Calculated properties

With GW (G0W0 from r²SCAN), we obtain for La1 Mo1 O4 (I4_1/a) a distance between the two spins' valence tops of 3.57 eV, a distance between the two spins' conduction bottoms of 0.18 eV, a quasiparticle weight at valence top of 0.72 and a quasiparticle weight at conduction bottom of 0.73.